Simulation summary

r2SCAN gives Mo2Pt4NiSi5 in Pm a volume of the conventional unit cell of 175.9 Å³ and a number of atoms in the cell of 12.

r2SCAN+rVV10 gives Pd2Cd3 in C2/m, no. 12 a volume of the conventional unit cell of 173.3 Å³ and a number of atoms in the cell of 10.

MACE-MPA-0 (machine-learned potential) predicts that RuRh2In3 in P4/mmm, no. 123 has a volume of the conventional unit cell (Z = 1) of 101.8 Å³.

PET-MAD-S 1.6+D3(BJ) (machine-learned potential) predicts that ordered AlAs0.5P0.5 in P-4m2, no. 115 has a volume of the conventional unit cell of 85.54 Å³, a number of atoms in the cell of 4 and a volume per atom of 21.38 Å³.

r2SCAN gives ScPd2Pb in Fm-3m a volume of the conventional unit cell (Z = 4) of 293.7 Å³.

r2SCAN predicts that Ra2Pt2H in P-6m2, no. 187 has a volume of the conventional unit cell of 144.1 Å³ and a number of formula units Z of 1.

PBEsol predicts that Ti4MnPd3 in P4/mmm, no. 123 has a volume of the conventional unit cell (8 atoms) of 115.9 Å³ and a volume per atom of 14.48 Å³.

PBEsol gives B33 ZrNi in Cmcm a volume of the conventional unit cell of 129.0 Å³, a number of formula units Z of 4 and a volume per atom of 16.12 Å³.

HSE06 gives MgHgZn2Te3Se in Cm, no. 8 a volume of the conventional unit cell of 479.5 Å³, a number of formula units Z of 2 and a volume per atom of 29.97 Å³.

r2SCAN predicts that Y2BeB2O7 in P-421m, no. 113 has a volume of the conventional unit cell (Z = 2) of 232.1 Å³.

r2SCAN gives A-type samaria a volume of the conventional unit cell (5 atoms) of 73.65 Å³ and a volume per atom of 14.73 Å³.

r2SCAN predicts that BaBi2O6 in P-31m, no. 162 has a volume of the conventional unit cell of 157.3 Å³ and a number of atoms in the cell of 9.

r2SCAN predicts that CuFeO(AsO4) in C2/c, no. 15 has a volume of the conventional unit cell (Z = 4) of 367.0 Å³ and a volume per atom of 11.47 Å³.

r2SCAN gives Fe14CoAl in Cmmm a volume of the conventional unit cell of 376.6 Å³ and a number of formula units Z of 2.

PBEsol predicts that IrPtGeSi in Pmc21, no. 26 has a volume of the conventional unit cell of 121.2 Å³ and a number of atoms in the cell of 8.

PBE+U gives Cu6MnO8 in Fm-3m, no. 225 a volume of the conventional unit cell (Z = 4) of 773.4 Å³ and a volume per atom of 12.89 Å³.

PBEsol predicts that Ba2IrZnN in P4/mmm, no. 123 has a volume of the conventional unit cell (5 atoms) of 121.9 Å³ and a volume per atom of 24.38 Å³.

r2SCAN predicts that ScNi4Pd in F-43m, no. 216 has a volume of the conventional unit cell of 303.6 Å³ and a number of atoms in the cell of 24.

r2SCAN gives Zn2PI in P-4m2, no. 115 a volume of the conventional unit cell of 101.7 Å³ and a number of atoms in the cell of 4.

MEAM (force field) predicts that Ag2Cu7 in I4/mmm, no. 139 (remark: doubtful: it relaxed to a cell whose proportions differ from the given one's by over 8%) has a volume of the conventional unit cell (Z = 2) of 232.7 Å³.

r2SCAN+rVV10 predicts that KAlSnS4 in I-4 has a volume of the conventional unit cell of 383.3 Å³ and a number of atoms in the cell of 14.

r2SCAN+rVV10 gives Ta2SeI6 in P-1 a volume of the conventional unit cell of 646.6 Å³ and a number of atoms in the cell of 18.

r2SCAN gives Ho14Si3As13 in P-6m2, no. 187 a volume of the conventional unit cell (60 atoms) of 1405 Å³ and a volume per atom of 23.42 Å³.

r2SCAN gives Nd2CuInS5 in Pnma, no. 62 a volume of the conventional unit cell (36 atoms) of 752.8 Å³.

PBEsol gives ordered TiRhAs0.75P0.25 in P-43m, no. 215 a volume of the conventional unit cell of 194.5 Å³ and a number of atoms in the cell of 12.

SOGGA gives La2YScO6 in P-6m2, no. 187 a volume of the conventional unit cell (Z = 1) of 191.6 Å³.

r2SCAN gives PtCu5Au6 in Immm a volume of the conventional unit cell of 356.9 Å³ and a number of atoms in the cell of 24.

EAM (force field) gives Ag2Cu2Al in R3m, no. 160 a volume of the conventional unit cell (hexagonal axes) of 227.2 Å³ and a number of formula units Z of 3.

PBE0+SOC gives ordered In0.25Al0.75P in Cm, no. 8 a volume of the conventional unit cell of 346.3 Å³ and a number of atoms in the cell of 16.

r2SCAN predicts that V5W2Cr in I4/mmm, no. 139 has a volume of the conventional unit cell of 218.2 Å³, a number of atoms in the cell of 16 and a volume per atom of 13.64 Å³.

PET-OMat-S (machine-learned potential) gives MoCuRu3Ni3 in Pmm2, no. 25 a volume of the conventional unit cell of 102.7 Å³ and a number of formula units Z of 1.

r2SCAN predicts that Mg2ZnSSe2 in Cmc21 has a volume of the conventional unit cell of 572.7 Å³ and a number of formula units Z of 4.